Computed values

According to PBEsol, ZrTiO4 (P-421m) (-1% uniaxial strain along [001]) has a direction-averaged optical dielectric constant of 6.343, a mean long-wavelength refractive index of 2.518 and an optical birefringence (extraordinary minus ordinary) of 0.151. Experimentally, ZrTiO4 (Pbcn) has a refractive index of 2.2 (film, at 500 nm).
At the PBEsol level, monoclinic F4La3Te4Y (P2/m, #10) (remark: doubtful) shows a direction-averaged optical dielectric constant of 7.688 and a mean long-wavelength refractive index of 2.773.
According to GAM, cubic CdCsF6RbZn (F-43m, #216) has a direction-averaged optical dielectric constant of 2.434, a mean long-wavelength refractive index of 1.560 and an optical birefringence (extraordinary minus ordinary) of 0.000.
At the AM05 level, rhombohedral BaCaO6Ti2 (R3, #146) shows a direction-averaged optical dielectric constant of 4.866, a mean long-wavelength refractive index of 2.206 and an optical birefringence (extraordinary minus ordinary) of -0.234.
According to PBEsol, monoclinic Be2Br6CsK (Cm, #8) has a direction-averaged optical dielectric constant of 2.980 and a mean long-wavelength refractive index of 1.726.
At the SOGGA level, tetragonal Ca2H5Ir (I4mm, #107) (remark: doubtful) shows a direction-averaged optical dielectric constant of 7.378 and a mean long-wavelength refractive index of 2.716.
According to r2SCAN+D3(BJ)-ATM, Al5C3N (P63mc) (-1% uniaxial strain along [11-20]) has a direction-averaged optical dielectric constant of 6.457 and a mean long-wavelength refractive index of 2.541.
At the PBEsol level, Rb2NaAgTiSe4 (C222) (at 4 GPa) (remark: doubtful) shows a direction-averaged optical dielectric constant of 5.511 and a mean long-wavelength refractive index of 2.348.